Calculated properties

compound	symmetry	functional	remark	net moment [μB per formula unit]
Cu(OH)F	Pna21	r2SCAN meta-GGA	-	0.00
Cs2KInP2	Ibam	HSE06 hybrid DFT	-	0.00
CrCu5	Cmmm	HSEsol	not the ground state	4.39
Cs4Pa3Si4O17	C2/m	r2SCAN meta-GGA	-	1.00
AlSb	-	r2SCAN meta-GGA	-	0.00
Cs2Pt3HfTe6	R-3m	r²SCAN+rVV10	-	0.00
ZrPtBe2	Fm-3m	r2SCAN meta-GGA	-	0.00
stannite-type Cu2CoSnSe4	-	r2SCAN meta-GGA	other calculations of this phase find no net moment	2.82
RhAuAg4	Pmmm	optB86b-vdW	-	0.40
CrPt2Al	P4/mmm	GGA-PBEsol	-	0.00
HfNb2O7	Pa-3	HSE06 hybrid DFT	-	0.00
NbGaGe	Cmcm	r2SCAN meta-GGA	-	0.00
Al2O(TeO3)2	P-3m1	r2SCAN meta-GGA	-	0.00
Ra2AgO3	Immm	r2SCAN meta-GGA	-	0.00
LiCoAlF6	P42nm	r²SCAN+U	the magnetic order is undecided	0.00
CsNiBr3	P63/mmc	DFT-LDA	other calculations of this phase find no net moment	2.0
K3PaO4	Cmmm	HSE06 hybrid DFT	-	0.00
Y6SbP4	Cmcm	r²SCAN+rVV10	the magnetic order is undecided	0.64
Rb2MnV2O7	P42/mnm	r²SCAN+U	-	0.00
Na2NiAs2	Cmcm	r2SCAN meta-GGA	-	0.00
Cu6SnGe	Pmm2	r2SCAN meta-GGA	-	0.00
V10Ge3Si3	Fmm2	GGA-PBE	-	0.00
Sc3Fe2Si3	Cmcm	GGA-PBE	-	0.00
Tl2CuF8	C2/m	r²SCAN+U	-	0.00
Cu2GeTe3	Imm2	r²SCAN+D4	-	0.00
TiPtSi	Pnma	r2SCAN meta-GGA	-	0.00
ZnNiB2O5	P-1	HSE06 hybrid DFT	the magnetic order is undecided	0.00
RhCu	Pmma	DFT-LDA	-	0.13
Bi2MnSe4	C2/m	r²SCAN+rVV10	-	0.00
Rb2V2O3F2	C2/m	r2SCAN meta-GGA	-	0.00
K2TiGeO5	P4/nmm	r2SCAN meta-GGA	-	0.00
AcZn2Ge2	I4/mmm	r²SCAN+rVV10	-	0.00